Crystal; Space group; System; Functional; Remark; Result
ScRhPt2; P4/mmm; +1% uniaxial strain along [100]; PBEsol; -; volume 15.1 Å3/atom
Al2GeS; I-42d, no. 122; hole-type charge carriers; HSE06 + spin-orbit coupling; -; "Seebeck coefficient (1e+18 cm⁻³ doping, 600 K) 749 μV/K; Seebeck coefficient (1e+19 cm⁻³ doping, 600 K) 551 μV/K; Seebeck coefficient (1e+20 cm⁻³ doping, 600 K) 357 μV/K; Seebeck coefficient (1e+21 cm⁻³ doping, 600 K) 185 μV/K"
C4SeS5; Pc; at 2 GPa; HSE06+D3; -; volume 18.0 Å3/atom
ScInAl2N4; P-4m2, no. 115; +2.4% biaxial strain in the (100) plane; r2SCAN; -; "lattice constant c 9.585 Å; density 4.299 g/cc; mean nearest-neighbor separation 1.989 Å; shortest N nearest-neighbour distance 1.922 Å; longest N bond length in the first coordination shell 2.172 Å; lattice strain perpendicular to the (100) planes -1.388 %"
Nb3Cu2; I4/mmm, no. 139; -; r2SCAN; -; computed Eg 0.00 eV
amorphous Sb28Si20Te30Se22; -; -; r2SCAN+rVV10; a learned potential made the glass; "harmonic cV at 100 K 0.182 kJ/(kg K); harmonic cV at 150 K 0.212 kJ/(kg K); harmonic cV at 200 K 0.229 kJ/(kg K); harmonic cV at 250 K 0.238 kJ/(kg K); harmonic cV at 300 K 0.245 kJ/(kg K); harmonic cV at 400 K 0.251 kJ/(kg K)"
ZrPt4S7Se3; P3m1, no. 156; +0.8% biaxial strain in the (0001) plane; r2SCAN+rVV10; doubtful: the gap is so narrow that the bands may be crossed or inverted; computed Eg 0.04 eV
Cu3NiO5; C2/m, no. 12; -; r2SCAN+U; the magnetic order is undecided; net magnetic moment μ 0.00 Bohr magnetons per atom